Computed values

Ag$_2$SnTe$_3$ [Cmc2$_1$] was studied in PBEsol, where its unit-cell volume equals 778.3 Å³ and its number of formula units Z equals 4.
Sc2MgNb [Cmmm] was studied in r2SCAN, where its unit-cell volume (8 atoms) equals 175.6 Å³.
Within r2SCAN, Co$_8$MoNb$_2$Ta [P3m1] is found to have a unit-cell volume (12 atoms) of 153.8 Å³.
GeNbTa [Fmmm] was studied in SevenNet-l3i5 (machine-learned potential), where its unit-cell volume (24 atoms) equals 415.2 Å³.
Within r2SCAN+D4, SSb$_2$Te$_2$ [R-3m] is found to have a unit-cell volume (hexagonal axes) of 453.0 Å³, a number of formula units Z of 3 and a volume per atom of 30.20 Å³.
Within r2SCAN+rVV10, Cd6As [P4/mmm] is found to have a unit-cell volume (7 atoms) of 155.5 Å³.
Within PBEsol, Pb$_2$SeTe [R3m] is found to have a unit-cell volume (hexagonal axes) of 477.8 Å³ and a number of formula units Z of 3.
Within r2SCAN0, MgO$_4$Sc$_2$ [Fd-3m] is found to have a unit-cell volume of 660.8 Å³ and a number of formula units Z of 8.